Calculated properties

Calculations on Be2SiS4 (Pmn21) with r²SCAN+rVV10 with the gap of HSE06, with independent particles yield a highest principal long-wave refractive index of 2.30 and an energy of the single oscillator that stands for its dispersion of 7.8 eV.

Calculations on triclinic Sr6Nb2O11 (P1, no. 1) with r²SCAN with the gap of HSE06, with independent particles yield a highest principal long-wave refractive index of 1.94 and an energy of the single oscillator that stands for its dispersion of 9.3 eV.